Ba2MgInZn2Ga4 [C222] by HISS => unit cell volume (Z = 2) 476.5 Å³
NbVO₅ [P1, #1] by PBEsol+U => unit cell volume 91.15 Å³, number of formula units Z 1
Al₂CGe [P6₃/mmc, #194] by AM05 => unit cell volume (Z = 2) 104.7 Å³, volume per atom 13.09 Å³
AlGa₂InSb₄ [P3m1, #156] by PET-MAD-S 1.6+D3(BJ) (machine-learned potential) => volume of the unit cell 240.2 Å³, number of formula units Z 1, volume per atom 30.03 Å³
AlHf₄CN₄ [I4mm, #107] by PBEsol => cell volume V (20 atoms) 221.8 Å³, volume per atom 11.09 Å³
AlNi₂Ti₂ [P4/mbm, #127] by EAM (force field) => volume of the unit cell 154.9 Å³, number of atoms in the cell 10
Cu₄CaSb₂ [P4₂/mnm, #136] by r2SCAN => volume of the conventional unit cell (14 atoms) 254.0 Å³
ScNa₂AsSe₂S₂ [P2/m, #10] by PBEsol => unit cell volume 169.7 Å³, number of formula units Z 1
CaSr₂NP [Imma, #74] by SevenNet-0+D3(BJ) (machine-learned potential) => unit cell volume (20 atoms) 467.0 Å³
WV₆Ge [Amm2, #38] by r2SCAN => unit cell volume 217.8 Å³, number of formula units Z 2
NiPd [Pm-3m, #221] by r2SCAN => cell volume 25.88 Å³, number of formula units Z 1
SSnO₄ [Cmmm, #65] by PBEsol => cell volume V (Z = 2) 134.1 Å³